F₄HNa₅ [R3̄m, rhombohedral] by r2SCAN shifted to the HSE06 gap => photon energy hν at the 1 per micron onset of direct absorption 6.56 eV, calculated absorption edge offset above Eg 1.72 eV, photon energy hν at the 10 per micron onset of direct absorption 6.56 eV, direct absorption coefficient at 589 nm 0.00 per μm, ideal solar cell efficiency for a 0.5 μm thick absorber with direct absorption only 0.0 %
HfZr2S2Se4 [P3m1], -0.75% biaxial strain in the (0001) plane by PET-OMAD-S+D3(BJ) (machine-learned potential) => softest optical mode frequency at q = 0 (negative if unstable) 31.14 1/cm
Ca₂GaPd₂ [Immm, orthorhombic] by r²SCAN => single-crystal elastic constant C11 134 GPa, single-crystal elastic constant C12 63.9 GPa, single-crystal elastic constant C13 46.0 GPa, single-crystal elastic constant C22 133 GPa, single-crystal elastic constant C23 30.2 GPa, single-crystal elastic constant C33 90.5 GPa
Au3SbS3 [R3c], at 300 K by r²SCAN => a-axis lattice thermal conductivity 0.91 W/(m·K), lattice thermal conductivity along [010] 0.91 W/(m·K), phonon thermal conductivity parallel to c 1.3 W/(m·K)